- tetragonal Ga₂BeS₄ (I-42m, #121): PBEsol magnetic moment 0.00 μB per formula unit
- SrIF (P4/nmm): rev-vdW-DF2 magnetic moment 0.00 μB per formula unit
- orthorhombic VInO₃ (Pnma, #62): PBEsol (remark: other calculations of this phase find no net moment) magnetic moment 1.96 μB per formula unit
- tetragonal Sn₄RuK₄ (P4/mcc, #124): r2SCAN magnetic moment 0.00 μB per formula unit
- rhombohedral ZrNp₃Rb₂O₁₂ (R-3m, #166): r2SCAN magnetic moment 0.00 μB per formula unit
- hexagonal SnSc₂C (P6₃/mmc, #194): r2SCAN+rVV10 magnetic moment 0.00 μB per formula unit
- tetragonal In₃NiCu₄Te₈ (P-4, #81): r2SCAN magnetic moment 0.00 μB per formula unit
- ilmenite-type sodium manganese trichloride: r2SCANh (remark: other calculations of this phase find no net moment) magnetic moment 5.0 μB per formula unit